DFT results

[r2SCAN meta-GGA] rhombohedral Al₂BiNaO₆ [R3, #146]: volume of the conventional unit cell (hexagonal axes) = 318.3 Å³, number of atoms in the cell = 30
[PET-OMAD-S (machine-learned potential)] triclinic ZnCu₂SiSSe₃ [P1, #1]: conventional cell volume = 159.0 Å³, number of formula units Z = 1